Q: What does r2SCAN give for Al2WV6 (space group P-31m, No. 162)?
A: The magnitude of the V spin magnetic moment with spin-orbit coupling is 0.50 μ_B.

Q: What does r2SCAN give for Zr6MnAu (space group I4/mmm)?
A: The magnitude of the Mn spin magnetic moment with spin-orbit coupling is 3.59 μ_B and the total spin mag. moment incl. SO coupling is 2.48 μB per formula unit.